Calculated properties

compound, symmetry, functional, remark, result
Pd5PtGa2, I4/mmm, PBE, -, unit cell volume 242.0 Å³; number of formula units Z 2
Ca₅Y₄Ge₁₀, Cmmm, r²SCAN, -, unit cell volume 890.3 Å³; number of formula units Z 2
BaSrAg₂Zn₂, P3̄m1, r²SCAN, -, unit cell volume 164.7 Å³; number of formula units Z 1
PaSiTe, I4/mmm, r2SCAN+rVV10, -, unit cell volume 289.0 Å³; number of atoms in the cell 12
Pt3Ir2Co, Cmmm, r²SCAN, -, unit cell volume (24 atoms) 344.0 Å³
HTaO₃, R3̄c, vdW-DF2, -, unit cell volume (hexagonal axes) 286.0 Å³; number of formula units Z 6; volume per atom 9.534 Å³
LiLaS₂, R3̄m, HSE06, -, "unit cell volume (hexagonal axes, 12 atoms) 275.8 Å³"
Sc₈FeRu₃Pd₄, I4/mmm, SevenNet-0 (machine-learned potential), -, unit cell volume (Z = 2) 547.9 Å³
Zr₂TcTl, P4/mmm, r²SCAN, -, unit cell volume (4 atoms) 81.20 Å³
LiSr₂O₆I, R3̄, r2SCAN+D4, -, unit cell volume (hexagonal axes) 368.9 Å³; number of formula units Z 3
W₃AlN₄, Fmm2, SevenNet-l3i5 (machine-learned potential), -, unit cell volume 649.1 Å³; number of atoms in the cell 64; volume per atom 10.14 Å³
Ca₅Sb₂O₂, I4/mmm, HSE06, -, unit cell volume (18 atoms) 430.0 Å³
2H-barium manganite, P6₃/mmc, PET-OMat-S (machine-learned potential), not the ground state, unit cell volume (Z = 2) 144.1 Å³
scheelite-type SrZnF₄, -, r2SCAN+rVV10, -, unit cell volume 339.1 Å³; number of atoms in the cell 24
ZnMnP, P4/nmm, r²SCAN, -, unit cell volume 80.94 Å³; number of atoms in the cell 6
Sc₃As₂S, P3̄m1, HSE06, -, unit cell volume 116.7 Å³; number of formula units Z 1
Rb3SiTe3, C2/m, r²SCAN, -, unit cell volume (Z = 4) 1167 Å³; volume per atom 41.66 Å³
TbSn₃Bi₅, R3m, r2SCAN+rVV10, -, unit cell volume (hexagonal axes) 1817 Å³; number of atoms in the cell 54
wurtzite cadmium telluride, -, PBEsol, -, unit cell volume (4 atoms) 137.1 Å³
MgAl6P6Te, Cmc21, r²SCAN, -, unit cell volume 1235 Å³; number of atoms in the cell 56
HfBeB, P6̄m2, r²SCAN, -, unit cell volume (3 atoms) 33.72 Å³; volume per atom 11.24 Å³
Ba₂ZrSnO₆, Fm3̄m, r²SCAN, -, unit cell volume (Z = 4) 579.5 Å³
CaGeF₆, R3̄, r²SCAN, doubtful: two programs disagree under PBEsol, unit cell volume (hexagonal axes) 343.9 Å³; number of formula units Z 3
PtHf2N2Br4, C2/m, r2SCAN+D4, -, unit cell volume 424.6 Å³; number of atoms in the cell 18
Hf₃Ti₃Fe₄Ni₂, I4/mmm, AM05, -, unit cell volume (24 atoms) 331.7 Å³; volume per atom 13.82 Å³
Sr6Nb4O15, P-1, r²SCAN, -, unit cell volume (Z = 2) 691.0 Å³
Au₂Pb, Fd3̄m, PET-MAD-S 1.6 (machine-learned potential), -, unit cell volume 524.0 Å³; number of atoms in the cell 24; volume per atom 21.84 Å³
Hf₂O₂STe, P2₁, LDA, -, unit cell volume (Z = 2) 191.8 Å³
NiPt3Si4, Pm, r²SCAN, -, unit cell volume 114.6 Å³; number of formula units Z 1
CuWNO6, P-1, r2SCAN+rVV10, -, unit cell volume (Z = 2) 288.2 Å³
CdHg₂Zn₂Se₅, I4̄m2, PET-OMat-S (machine-learned potential), -, unit cell volume (20 atoms) 552.0 Å³
ZrGe₂C₃, Imm2, PET-OMat-S (machine-learned potential), -, unit cell volume (12 atoms) 164.2 Å³